First-principles data

DySBr(013) slab [Pmmn], top layer Br, then Dy, Br, 2 S, Dy and Br; r²SCAN+rVV10; surface energy: 0.3 J/m²
ScNb2MoC3H [P4/mmm], (100) surface; DFT (PBEsol); surface energy: 1.8 J/m²
CrRh2(10-10) slab [P6_3/mmc], t_film = 4.6 Å; r2SCAN meta-GGA (remark: doubtful); surface energy: 2.3 J/m²
Ac3MgAgAs4 [R3m], (10-17) surface; r²SCAN+rVV10 (remark: may be polar); surface energy: 0.7 J/m²
Sr4Ru3O10 [Cmce], (001) surface, ending in 3 O over Sr4Ru3O4; r2SCAN meta-GGA; surface energy: 1.2 J/m²